## Y₁₂Ni₆Sn (Im3̄, #204)
r2SCAN meta-GGA results
total magnetic moment: 1.74 μB/formula unit

## Li₂SrNpF₈ (C2, #5)
r2SCAN meta-GGA results
total magnetic moment: 3.0 μB/formula unit

## Y₄Ni₃Pb₄ (R3, #146)
r2SCAN meta-GGA results
total magnetic moment: 0.00 μB/formula unit

## UIn₃ (Pm3̄m, #221)
rVV10 results
remark: not the ground state
total magnetic moment: 2.67 μB/formula unit